Simulation summary

tetragonal YMg₃Pt₁₂ (#123)
functional: r2SCAN
formation energy from the elements: -0.7 eV per atom